Simulation summary

crystal  space group  method  result
Mg2CdSn3O6 (magnesium cadmium tin oxide)  Cm, #8  rev-vdW-DF2  unit cell volume (Z = 2) 425.8 Å³
La4Ac2CuW2O13Cl5  P-1, #2  r2SCAN+rVV10  unit cell volume (Z = 2) 848.3 Å³
Sc4Se3S2  C2/m, #12  r2SCAN+rVV10  unit cell volume (Z = 2) 382.3 Å³; volume per atom 21.24 Å³
GeSi2O6  C222, #21  PET-OMat-S+D3(BJ) (machine-learned potential)  unit cell volume (Z = 2) 264.5 Å³
3R-niobium(IV) sulfide  R3m, #160  optPBE-vdW  unit cell volume (hexagonal axes, 9 atoms) 182.3 Å³
Fe-Al compound Fe5Al8  I-43m, #217  r²SCAN  unit cell volume (Z = 4) 683.8 Å³
WMoN (tungsten molybdenum nitride)  I-4m2, #119  GGA-PBEsol  unit cell volume (Z = 4) 142.0 Å³
Mg3S2Se  P3m1, #156  PW91  unit cell volume 149.0 Å³; number of formula units Z 1